## NaCl-type TmAs
r2SCAN results
bulk modulus: 87 GPa

## Si₀.₉₂Zr₀.₀₈OxNy glass (N/(N+O) = 0.84)
r²SCAN+rVV10 results
remark: a learned potential made the glass
harmonic heat capacity (100 K): 0.164 J/(g K)
harmonic heat capacity (150 K): 0.303 J/(g K)
harmonic heat capacity (200 K): 0.431 J/(g K)
harmonic heat capacity (250 K): 0.543 J/(g K)
harmonic heat capacity (300 K): 0.639 J/(g K)
harmonic heat capacity (400 K): 0.781 J/(g K)

## Rb₂LiAlCl₆ (Fm3̄m, no. 225)
r²SCAN+rVV10 results
energy above hull: 0.0 meV/atom
cohesive energy: 3.64 eV/atom
density: 2.96 g/cm³

## NaPbAs (P6₃mc, no. 186)
r²SCAN+rVV10 results
shear modulus: 14.1 GPa
Young's modulus: 35.9 GPa
Poisson ratio: 0.27
density: 6.05 g/cm³
hydrostatic bulk modulus: 23.3 GPa
universal anisotropy index: 1.9

## Sr₅Ga₂Sn₅ (C2/m, no. 12)
r2SCAN results
interband ε2 (0.5 eV): 18
interband ε2 (0.75 eV): 16
interband ε2 (1 eV): 22
interband ε2 (1.25 eV): 19
interband ε2 (1.5 eV): 19
interband ε2 (2 eV): 17

## VCr2PtN (P4/mmm)
r2SCAN results
states at the Fermi level: 0.56 per eV per atom

## monoclinic ZrO2 (P21/c), vacancy of Zr next to interstitial H
r2SCAN results
remark: the host may rearrange around v_Zr–H_i(+1); the host may rearrange around v_Zr(0); v_Zr can rearrange into a lower defect
binding energy (positive if they attract) (v_Zr(0) + H_i(+1) → v_Zr–H_i(+1)): 1.06 eV

## RbNaOs2O8 (C2/m)
r2SCAN results
electron effective mass: 8.40 electron masses